## Y2SiSe [#141], temperature: 300, grain: 20, mass of: Si, mass: 79.0
Boltzmann equation in r2SCAN, with Si's mass set to 79 results
mean width of the phonons, as a share of their frequency, at 300 K by the Boltzmann equation in r2SCAN, with one element's mass changed: 0.34 %
share of the lattice thermal conductivity that is tunnelling between modes at 300 K by the Boltzmann equation in r2SCAN, with one element's mass changed: 1.76 %
share of the heat-carrying phonons' scattering that is by four-phonon collisions at 300 K by the Boltzmann equation in r2SCAN, with one element's mass changed: 15.4 %
free path beyond which half of the heat is carried at 300 K by the Boltzmann equation in r2SCAN, with one element's mass changed: 50.8 nm

## Mg2In2Sn3 [#65]
r2SCAN results
absorption of a small sphere in water (400 to 700 nm): 5.0 μm²/μm³
absorption of a small sphere in water (700 to 1350 nm): 1.4 μm²/μm³

## CdI2-type TiTe2, uniaxial strain ε = +0.5% along [1-100]
r2SCAN+D3(BJ) results
lowest optical phonon at the zone centre (negative if imaginary): 103.8 cm⁻¹

## Ag2CuSbS4 [#121]
r2SCAN+SOC results
density of states within about 0.2 eV of the Fermi level: 0.056 states/eV per atom